| compound | space group | method | result |
|---|---|---|---|
| Nb₃Te₄Se₂ | C2/m | r²SCAN+rVV10, quasi-harmonic to first order, at constant pressure, with the electrons' part, if any | r2SCAN-calculated heat capacity Cp at 300 K 219.6 J/(mol K) |
| Na3Au2Sn4 | C2/m | r2SCAN | E_hull 0.0 meV/atom; cohesive energy (E_coh) 2.91 eV/atom; DOS at the Fermi level 0.20 per eV per atom; γ_bare 4.14 mJ/(mol K²); ρ 6.94 g/cm³; formation energy per atom including spin-orbit coupling -0.340 eV/atom |